With r²SCAN, we obtain for TaCrB3 (Cmcm) a compression modulus of 260 GPa. Calculations on AgCu2PSe4 (P-42m) with MACE-MPA-0 (machine-learned potential) yield a compression modulus of 16 GPa. With r²SCAN, we obtain for Mg2Pt2Ge (C2/c) a compression modulus of 98 GPa. With r²SCAN, we obtain for Ba6SrZr(BO3)6 (R-3) a compression modulus of 70 GPa. Calculations on KScO2 (I-42d) with r²SCAN yield a compression modulus of 50 GPa. With r²SCAN, we obtain for Sc4ZrNi (P4/mmm) a compression modulus of 68 GPa. Calculations on Hf2Co4AgAu (I4/mmm) with GGA-PBEsol yield a compression modulus of 198 GPa. With PET-OMat-S (machine-learned potential), we obtain for ordered Ga0.2In0.8P0.4As0.6 (R3m) a compression modulus of 54 GPa. With r²SCAN, we obtain for Ca2NiIr3 (R-3m) a compression modulus of 161 GPa. Calculations on MnTa2O6 (manganese tantalate) (P4_2/mnm) with r²SCAN+U yield a compression modulus of 196 GPa. With r²SCAN, we obtain for ZrMo (Imma) a compression modulus of 146 GPa. Calculations on KSbP2Se6 (P2_1) with r²SCAN+rVV10 yield a compression modulus of 19 GPa. With r²SCAN, we obtain for KVOF4 (P21/c) a compression modulus of 21 GPa. Calculations on K12Cd6Te11 (Cm) with r²SCAN+rVV10 yield a compression modulus of 18 GPa. With r²SCAN, we obtain for Mg2PtSi (P6_3/mmc) a compression modulus of 109 GPa. With GGA-PBEsol, we obtain for Rb3Ag3Sb2 (R-3m) a compression modulus of 20 GPa. Calculations on C24H46Cl2P2Pd (P-1) with r²SCAN+rVV10 yield a compression modulus of 13 GPa. Calculations on La2O2Se (lanthanum oxyselenide) (I4/mmm) with r²SCAN yield a compression modulus of 75 GPa. Calculations on LuCoSi (Pnma) with r²SCAN yield a compression modulus of 121 GPa. With r²SCAN, we obtain for Ag5As (Cmmm) a compression modulus of 100 GPa. With r²SCAN, we obtain for Co3Ni9P4 (P1) a compression modulus of 205 GPa. With r²SCAN, we obtain for ZrNb4Mo (C2/m) a compression modulus of 165 GPa. With r²SCAN, we obtain for Y2MnIr3 (P6_3/mmc) a compression modulus of 168 GPa. With r²SCAN+rVV10, we obtain for RbBi2VO6 (Cc) a compression modulus of 48 GPa.